Calculated properties

Compound; Symmetry; Functional; Entropy at 298.15 K [J/(mol K)]; expt.
AlB2-type TiB₂; P6/mmm; PET-OMAD-S (machine-learned potential); 27.897; standard entropy 28.5 J/(mol K) (hexagonal, 298 K)